Simulation summary

With optPBE-vdW, we obtain for tetragonal In5AsSb4 [I-4] a volume of the conventional unit cell of 709.3 Å³, a number of formula units Z of 2 and a volume per atom of 35.47 Å³.
Calculations on chalcopyrite CuGaSe2 [I-42d] with revPBE+D3(BJ) yield a unit cell volume of 344.5 Å³ and a number of atoms in the cell of 16.
Calculations on tetragonal CuAg4Au5 [P4/mmm] with r2SCAN yield a volume of the unit cell (10 atoms) of 167.9 Å³ and a volume per atom of 16.79 Å³.
Calculations on hexagonal MnFe3In3RhO12 [P63/mmc] with r²SCAN+U yield a volume of the conventional unit cell (Z = 2) of 460.4 Å³ and a volume per atom of 11.51 Å³.
Calculations on monoclinic Au3In4 [C2/m] with r2SCAN yield a cell volume V of 321.7 Å³ and a number of atoms in the cell of 14.
With PET-OMat-S (machine-learned potential), we obtain for hexagonal Ti4ZnC2Sb [P-6m2] a volume of the unit cell of 116.3 Å³, a number of formula units Z of 1 and a volume per atom of 14.53 Å³.
With PBE, we obtain for monoclinic HgPb2SnS4 [P2/m] a conventional cell volume (8 atoms) of 202.7 Å³.
With MACE-MPA-0 (machine-learned potential), we obtain for cubic ZrAuCuAl [F-43m] a volume of the conventional unit cell (Z = 4) of 269.8 Å³ and a volume per atom of 16.86 Å³.